DFT results

1. AuTlBr2Cl2 (space group No. 15): r2SCAN+rVV10 net magnetic moment 0.00 μB per formula unit
2. filled skutterudite Os4LaSb12: BLYP net magnetic moment 0.00 μB per formula unit
3. BeTm2B3C2 (space group No. 26): r2SCAN (remark: 4f moments left out) net magnetic moment 0.00 μB per formula unit
4. Cu3KSe2 (space group No. 12): r2SCAN+rVV10 net magnetic moment 0.00 μB per formula unit
5. IrScBaO6 (space group No. 149): PBEsol+SOC (remark: other calculations of this phase find no net moment) net magnetic moment 0.83 μB per formula unit
6. AcBaSiO3N (space group No. 62): r2SCAN net magnetic moment 0.00 μB per formula unit
7. delafossite CoPdO2 (space group R-3m): r2SCAN net magnetic moment 0.00 μB per formula unit
8. Sc6AsS3 (space group No. 11): r2SCAN net magnetic moment 0.00 μB per formula unit